First-principles data

revPBE+D3 gives Na9SbP2 (Immm, no. 71) a θ_D^el of 265.4 K.
DFT (PBE) predicts that ordered Al0.5Ga0.5P0.25As0.5Sb0.25 (Cm, no. 8) (m/n superlattice, m = 2, n = 2) has a θ_D^el of 342.0 K.